La2MgH8 [Immm] was studied in r2SCAN, where its mean electron effective mass equals 0.53 m_e.

RhIn2 [P4/mmm] was studied in PBEsol, where its elastic Debye temperature equals 282.2 K.

Within HSEsol, Zn4TeSe3 [P-43m] is found to have a calculated band gap of 2.0 eV.

CsKP$_{2}$Pt [#63] was studied in r2SCAN+rVV10, where its volume equals 28 Å³/atom.